Simulation summary

[HSE06+D3(BJ)] Bi2TeSe2 [Cm] (remark: doubtful: it includes the strain energy of another functional's geometry): energy of mixing ΔE_mix (reference states: Bi2Te3 and Bi2Se3, both in space group R3m) = -1.178 meV per atom